When Ta4Ni2C3 [P4/mmm, no. 123] is calculated with DFT-r2SCAN, the total spin moment is 0.30 μB per formula unit.
When BO [P21/c, no. 14] is calculated with DFT-r2SCAN, the total spin moment is 0.00 μB per formula unit.
When LaY12Zr2MoO24 [R-3, no. 148] is calculated with DFT-r2SCAN, the total spin moment is 3.00 μB per formula unit.
We ran DFT-PBEsol on CrVHfN3 [P3m1, no. 156] (remark: another spin order may be lower) and found that its total spin moment is 2.25 μB per formula unit.
We ran DFT-r2SCAN on cubic Laves phase YRh2 and found that its total spin moment is 0.00 μB per formula unit.
When Cd3O2S [Cc, no. 9] is calculated with DFT-r2SCAN, the total spin moment is 0.00 μB per formula unit.
When AgScTe2 [P-3m1, no. 164] is calculated with r2SCAN+rVV10, the total spin moment is 0.00 μB per formula unit.
When MnFe2Sn2O7(OH)3 [Pmn21, no. 31] is calculated with r2SCAN+U, the total spin moment is 0.00 μB per formula unit.